Calculated properties

GGA-PBEsol gives orthorhombic Ce2YCd9 in Immm, no. 71 a unit-cell volume (24 atoms) of 540.9 Å³ and a volume per atom of 22.54 Å³.

rigid-ion Morse (force field) predicts that ZrGe2O6 in C222 has a unit-cell volume (18 atoms) of 364.0 Å³.